Simulation summary

At the r2SCAN+U level, RbAcCuO3 (C2/m) shows a mean Bader basin volume (Rb) of 25.2 Å³, a mean Bader basin volume (Cu) of 13.0 Å³, a mean Bader basin volume (Ac) of 21.5 Å³ and a mean Bader basin volume (O) of 14.6 Å³.
At the r2SCAN level, Mg6Si2N (Fm-3m) shows a mean Bader basin volume (Mg) of 6.4 Å³, a mean Bader basin volume (Si) of 43.5 Å³ and a mean Bader basin volume (N) of 19.3 Å³.
According to r2SCAN, Ba2Pd3PtSb4 (barium palladium platinum antimonide) (P-4m2, no. 115) has a mean Bader basin volume (Ba) of 25.8 Å³, a mean Bader basin volume (Pd) of 22.2 Å³, a mean Bader basin volume (Pt) of 25.1 Å³ and a mean Bader basin volume (Sb) of 25.5 Å³.
According to r2SCAN, La2NiScSe5 (lanthanum nickel scandium selenide) (Cmc2_1, no. 36) has a mean Bader basin volume (La) of 21.3 Å³, a mean Bader basin volume (Ni) of 13.7 Å³, a mean Bader basin volume (Sc) of 11.0 Å³ and a mean Bader basin volume (Se) of 29.2 Å³.
At the r2SCAN level, Bi2PaMoO8 (bismuth protactinium molybdenum oxide) (Cmmm, no. 65) shows a mean Bader basin volume (Bi) of 17.7 Å³, a mean Bader basin volume (Pa) of 16.3 Å³, a mean Bader basin volume (Mo) of 10.3 Å³ and a mean Bader basin volume (O) of 15.0 Å³.
According to r2SCAN+U, NaCrZr2F11 (sodium chromium zirconium fluoride) (C2/m, no. 12) has a mean Bader basin volume (Na) of 8.6 Å³, a mean Bader basin volume (Cr) of 10.3 Å³, a mean Bader basin volume (Zr) of 9.5 Å³ and a mean Bader basin volume (F) of 16.0 Å³.
At the r2SCAN level, pseudolyonsite (Cu3V2O8) shows a mean Bader basin volume (Cu) of 9.5 Å³, a mean Bader basin volume (V) of 7.5 Å³ and a mean Bader basin volume (O) of 13.2 Å³.
At the r2SCAN+rVV10 level, Rb2AgInBr6 (rubidium silver indium bromide) (P2_1/c, no. 14) shows a mean Bader basin volume (Rb) of 28.7 Å³, a mean Bader basin volume (Ag) of 19.4 Å³, a mean Bader basin volume (In) of 15.4 Å³ and a mean Bader basin volume (Br) of 37.1 Å³.
At the r2SCAN level, Sr2Cu4As3P (P-4m2, no. 115) shows a mean Bader basin volume (Sr) of 17.6 Å³, a mean Bader basin volume (Cu) of 14.1 Å³, a mean Bader basin volume (As) of 23.2 Å³ and a mean Bader basin volume (P) of 20.5 Å³.
At the r2SCAN level, La(CO3)(OH) (P212121) shows a mean Bader basin volume (La) of 17.6 Å³, a mean Bader basin volume (H) of 2.4 Å³, a mean Bader basin volume (C) of 3.1 Å³ and a mean Bader basin volume (O) of 14.3 Å³.
According to r2SCAN, intermetallic CeNiZn (P-62m, no. 189) has a mean Bader basin volume (Ce) of 20.3 Å³, a mean Bader basin volume (Ni) of 17.2 Å³ and a mean Bader basin volume (Zn) of 16.5 Å³.
At the r2SCAN level, intermetallic LaRh2Bi2 (P2_1/m, no. 11) shows a mean Bader basin volume (La) of 23.8 Å³, a mean Bader basin volume (Rh) of 21.9 Å³ and a mean Bader basin volume (Bi) of 25.5 Å³.
At the r2SCAN level, intermetallic Mg3RhSn (Cmcm, no. 63) shows a mean Bader basin volume (Mg) of 7.0 Å³, a mean Bader basin volume (Rh) of 39.7 Å³ and a mean Bader basin volume (Sn) of 36.7 Å³.
At the r2SCAN+rVV10 level, Bi3CrSe6 (bismuth chromium selenide) (P2_1/m, no. 11) shows a mean Bader basin volume (Bi) of 25.0 Å³, a mean Bader basin volume (Cr) of 11.3 Å³ and a mean Bader basin volume (Se) of 31.2 Å³.
At the r2SCAN+rVV10 level, C15H11IO2S (P-1, no. 2) shows a mean Bader basin volume (C) of 10.6 Å³, a mean Bader basin volume (H) of 6.5 Å³, a mean Bader basin volume (O) of 15.2 Å³, a mean Bader basin volume (S) of 16.7 Å³ and a mean Bader basin volume (I) of 44.0 Å³.
At the r2SCAN+rVV10 level, C14H17F2NO4 (P-1) shows a mean Bader basin volume (C) of 7.2 Å³, a mean Bader basin volume (H) of 6.3 Å³, a mean Bader basin volume (O) of 15.4 Å³, a mean Bader basin volume (N) of 10.8 Å³ and a mean Bader basin volume (F) of 14.7 Å³.
At the r2SCAN level, intermetallic Y4MgAgZn2 (R-3m, no. 166) shows a mean Bader basin volume (Y) of 18.7 Å³, a mean Bader basin volume (Mg) of 18.0 Å³, a mean Bader basin volume (Ag) of 32.2 Å³ and a mean Bader basin volume (Zn) of 33.5 Å³.
At the r2SCAN+U level, Tl2Np2O7 (C2/m) shows a mean Bader basin volume (Tl) of 28.9 Å³, a mean Bader basin volume (Np) of 14.7 Å³ and a mean Bader basin volume (O) of 15.4 Å³.
At the r2SCAN level, AgMg2Nb2O8 (silver magnesium niobium oxide) (P-1, no. 2) shows a mean Bader basin volume (Ag) of 15.0 Å³, a mean Bader basin volume (Mg) of 4.8 Å³, a mean Bader basin volume (Nb) of 9.4 Å³ and a mean Bader basin volume (O) of 14.0 Å³.
According to r2SCAN, HfRh3Si2 (hafnium rhodium silicide) (C2/m, no. 12) has a mean Bader basin volume (Hf) of 13.8 Å³, a mean Bader basin volume (Rh) of 17.8 Å³ and a mean Bader basin volume (Si) of 11.2 Å³.
At the r2SCAN+rVV10 level, CsTlThTe3 (cesium thallium thorium telluride) (P2_1/m, no. 11) shows a mean Bader basin volume (Cs) of 40.2 Å³, a mean Bader basin volume (Tl) of 32.3 Å³, a mean Bader basin volume (Th) of 24.3 Å³ and a mean Bader basin volume (Te) of 50.3 Å³.
According to r2SCAN, Sc5Si3 (scandium silicide) (P6_3/mcm, no. 193) has a mean Bader basin volume (Sc) of 12.8 Å³ and a mean Bader basin volume (Si) of 30.2 Å³.
At the r2SCAN level, Sr2La3NpN6 (strontium lanthanum neptunium nitride) (C2/m, no. 12) shows a mean Bader basin volume (Sr) of 17.5 Å³, a mean Bader basin volume (La) of 20.6 Å³, a mean Bader basin volume (Np) of 17.0 Å³ and a mean Bader basin volume (N) of 16.8 Å³.
At the r2SCAN+rVV10 level, C24H20N2O10Pb2 (P-1, no. 2) shows a mean Bader basin volume (N) of 16.0 Å³, a mean Bader basin volume (H) of 5.7 Å³, a mean Bader basin volume (Pb) of 23.9 Å³, a mean Bader basin volume (C) of 8.7 Å³ and a mean Bader basin volume (O) of 16.2 Å³.